Calculated properties

Pt2Ta (space group Fd-3m) (on the lattice of TaCo2) was studied in r²SCAN, where its νH equals 0.328, its longitudinal wave speed cL in a polycrystal equals 6.964 km/s, its aggregate shear-wave velocity VS equals 3.524 km/s and its ΘD (elastic) equals 502.1 K.

Pt6La2Sb (space group C2/m) was studied in r²SCAN, where its 5d-projected local density of states at the Fermi level per eV per lanthanum atom equals 0.30, its 4f-projected local density of states at the Fermi level per eV per lanthanum atom equals 0.042, its 5d-projected local density of states at the Fermi level per eV per platinum atom equals 0.28, its 5s-projected local density of states at the Fermi level per eV per antimony atom equals 0.055 and its 5p-projected local density of states at the Fermi level per eV per antimony atom equals 0.39.